Simulation summary

formula	symmetry	method	result
CrNi12Al3	P4/mmm	r2SCAN meta-GGA	d_NN(Cr–Ni) 2.48 Å; d_NN(Ni–Al) 2.48 Å; Ni–Ni nearest-neighbor distance 2.48 Å
TlAlTe2	I4/mcm	r²SCAN+rVV10	d_NN(Al–Te) 2.64 Å; Tl–Tl nearest-neighbor distance 3.41 Å
RbPaTe2	R-3m	r²SCAN+rVV10	d_NN(Pa–Te) 3.15 Å; d_NN(Rb–Te) 3.59 Å
Ti12SnBi3	Pmmm	r2SCAN meta-GGA	Ti–Ti nearest-neighbor distance 2.60 Å; d_NN(Ti–Sn) 2.93 Å; d_NN(Ti–Bi) 2.96 Å